Calculated properties

Crystal; Space group; Theory; Remark; Result
Al3B3N4As2; P3m1; PBE+D3(BJ); doubtful: the cell may not be fully relaxed; unit-cell volume (Z = 1) 196.3 Å³
stannite Cu₂HgSnSe₄; -; r2SCAN; -; "unit-cell volume (Z = 2) 394.9 Å³; volume per atom 24.68 Å³"
barium hexaferrite (BaFe₁₂O₁₉); -; PBE+D3; D3 may have made this false; "unit-cell volume 681.0 Å³; number of atoms in the cell 64"
orthorhombic CrB; -; LDA; -; unit-cell volume (Z = 4) 63.56 Å³
Au₂CdSiTe₄; I4̄2m; r2SCAN; -; "unit-cell volume 494.4 Å³; number of atoms in the cell 16"
Y₃Cu₂PdIn₃; P6̄2m; HSE06; -; unit-cell volume (9 atoms) 193.2 Å³
half-Heusler NbIrSn; -; r2SCANh; -; unit-cell volume (12 atoms) 236.8 Å³
Pd₃ZnIn₂; P4/mmm; r2SCAN; -; "unit-cell volume 97.65 Å³; number of atoms in the cell 6; volume per atom 16.28 Å³"
TiSi3C4; Pmm2; r2SCAN+rVV10; -; "unit-cell volume 87.82 Å³; number of formula units Z 1"
TaSe₂; Pmma; r2SCAN+D4; -; unit-cell volume (Z = 8) 558.5 Å³
Hf2Zr4CO2; C2/m; r2SCAN; -; unit-cell volume (Z = 2) 288.3 Å³
Pb₂SSe; P4/nmm; vdW-DF; -; "unit-cell volume 246.6 Å³; number of formula units Z 2; volume per atom 30.83 Å³"